Q: What does HSE give for the (Al_Zn + V_Se) complex in zinc-blende ZnSe (F-43m) (remark: the host may rearrange around Al_Zn–v_Se(0))?
A: The metastable (+/0) donor level above the valence band is 2.22 eV and the metastable (+/0) donor level below the conduction band is 0.20 eV.

Task: estimate the r²SCAN result for trigonal Ga2AlN3 (P31m) (remark: without LO-TO splitting).
Answer: maximum zone-center phonon frequency (no LO-TO splitting) 714 1/cm